Computed values

Within GGA-PBEsol, Fe15Ni17 (R-3m) is found to have a volume of the unit cell (hexagonal axes, Z = 3) of 1035 Å³.
Within PBE+U, Cr2Dy2O7 (I41/a) is found to have a conventional cell volume of 507.8 Å³ and a number of formula units Z of 4.
Within GGA-PBE, Ag2CCa2Te (P-6m2) is found to have a unit cell volume (Z = 1) of 137.5 Å³ and a volume per atom of 22.92 Å³.
Ni2RhCdN (P4/mmm) was studied in r²SCAN, where its unit-cell volume equals 60.00 Å³ and its number of formula units Z equals 1.
C3Mn4Sc2Si3 (C2/c) was studied in r²SCAN, where its unit cell volume (Z = 4) equals 563.5 Å³.
Within GGA-PBEsol, LaPd2Sb2 (P4/nmm) is found to have a volume of the conventional unit cell of 222.8 Å³ and a number of atoms in the cell of 10.
Within r²SCAN, AlBTa (Cmcm) is found to have a cell volume of 149.3 Å³ and a number of formula units Z of 4.
Within GFN1-xTB (tight binding), Si7Sn9 (P3m1) is found to have a unit cell volume of 450.8 Å³ and a number of formula units Z of 1.
Ba3SnO (P63/mmc) was studied in r2SCAN+rVV10, where its unit cell volume (10 atoms) equals 322.3 Å³ and its volume per atom equals 32.23 Å³.
AlMo (C2/m) was studied in HSEsol, where its unit cell volume equals 178.1 Å³ and its number of atoms in the cell equals 12.
Within MACE-MPA-0 (machine-learned potential), RuNiSi (Pnma) is found to have a cell volume V (12 atoms) of 143.1 Å³.
Within r2SCAN+rVV10, AuLa2Se (Cmcm) is found to have a unit cell volume of 448.3 Å³ and a number of formula units Z of 4.
AlBN2 (P-4m2) was studied in BLYP, where its volume of the unit cell (4 atoms) equals 33.63 Å³ and its volume per atom equals 8.407 Å³.
Within r2SCAN+D3(BJ), C12H6S6 (C2/c) is found to have a cell volume V of 1316 Å³, a number of formula units Z of 4 and a volume per atom of 13.71 Å³.
Within r²SCAN, TbInF4 (Cm) is found to have a cell volume V (Z = 2) of 208.3 Å³.
CdS2SeZn2 (F222) was studied in PET-OMat-S (machine-learned potential), where its conventional cell volume equals 557.6 Å³ and its number of atoms in the cell equals 24.
BiBr5Pb (P21/m) was studied in r2SCAN+rVV10, where its unit-cell volume (Z = 2) equals 452.2 Å³.
Within LDA, Ge3SSe5 (P31m) is found to have a unit cell volume of 186.0 Å³ and a number of formula units Z of 1.
Within GGA-PBE, BiCrSb2Tm (Pbcm) is found to have a unit cell volume of 489.6 Å³ and a number of formula units Z of 4.
lead zirconate titanate 50/50 (P4/mmm) was studied in MACE-MPA-0 (machine-learned potential), where its unit cell volume equals 137.0 Å³, its number of atoms in the cell equals 10 and its volume per atom equals 13.70 Å³.
AuSn2Te3 (Immm) was studied in GGA-PBEsol, where its cell volume V equals 330.4 Å³, its number of atoms in the cell equals 12 and its volume per atom equals 27.53 Å³.
GaNaTe2 (P-3m1) was studied in r²SCAN, where its unit-cell volume (4 atoms) equals 110.1 Å³.
3C-gallium monophosphide was studied in GFN1-xTB (tight binding), where its unit cell volume equals 180.3 Å³ and its number of atoms in the cell equals 8.
Mo2S3Te (Cm) was studied in r2SCAN+D3(BJ), where its unit cell volume equals 475.1 Å³ and its number of formula units Z equals 4.
palladium (Fd-3m) was studied in GGA-PBEsol, where its unit cell volume (24 atoms) equals 368.6 Å³.
GeHgNa2S4 (I-42m) was studied in r²SCAN, where its unit cell volume equals 402.1 Å³, its number of atoms in the cell equals 16 and its volume per atom equals 25.13 Å³.
Within GGA-PBEsol, Cu5AgSi (P4/mmm) is found to have a conventional cell volume (Z = 1) of 91.77 Å³.
Ga3Pd5Y2 (Cmc21) was studied in r²SCAN, where its unit cell volume equals 695.6 Å³ and its number of atoms in the cell equals 40.
Within revPBE, LuS4Ta (P-4m2) is found to have a conventional cell volume of 127.2 Å³ and a number of atoms in the cell of 6.
AlGa3O6 (R3) was studied in SevenNet-0 (machine-learned potential), where its cell volume V (hexagonal axes) equals 292.0 Å³ and its number of atoms in the cell equals 30.
Within MACE-MPA-0 (machine-learned potential), Cl6Cs2Mn (Fm-3m) is found to have a unit cell volume (Z = 4) of 1182 Å³ and a volume per atom of 32.83 Å³.
Au3Li (I4/mmm) was studied in AM05, where its unit cell volume (Z = 2) equals 129.4 Å³.